DFT results

crystal & space group & functional & volume-normalised absorption cross-section of a small spherical particle in water over 400–700 nm [μm²/μm³] & volume-normalised absorption cross-section of a small spherical particle in water over 700–1350 nm [μm²/μm³] \\
\hline
MgZn4Al & F-43m & r2SCAN meta-GGA & 4.7 & 1.0 \\
Al3Ga2NiY3 & P-62m & r2SCAN meta-GGA & 14 & 4.4 \\
Cu4La5As4O4Cl2 & I4/mmm & r2SCAN meta-GGA & 15 & 5.8 \\
La3GaSn6 & Cmmm & r2SCAN meta-GGA & 16 & 4.5 \\
SrEuTl2 & P4/mmm & r2SCAN meta-GGA & 25 & 6.1 \\
SnAuLa & P63/mmc & r2SCAN meta-GGA & 18 & 5.5 \\
Ga2CuPtTi2 & P-6m2 & r2SCAN meta-GGA & 15 & 4.5 \\
In3AgPt2Y2La & Amm2 & r2SCAN meta-GGA & 16 & 4.6 \\
Ta2Ti3C4 & C2/m & r2SCAN meta-GGA & 13 & 5.2 \\
Sc6PdAs2Se3 & C2/m & r2SCAN meta-GGA & 15 & 13 \\
InZn3Sc4 & R-3m & r2SCAN meta-GGA & 16 & 4.6 \\
IrSr2N & P4/mmm & r2SCAN+rVV10 & 30 & 9.7 \\
ordered ScHf0.5Zr0.5As2 & P2/m & r2SCAN meta-GGA & 13 & 12 \\
Cr2GeS4 & Fd-3m & r2SCAN meta-GGA & 11 & 6.6 \\
Sn6Ru4Mg & I-42m & r2SCAN meta-GGA & 8.1 & 4.5 \\
CoNbSi & Pnma & r2SCAN meta-GGA & 12 & 3.4 \\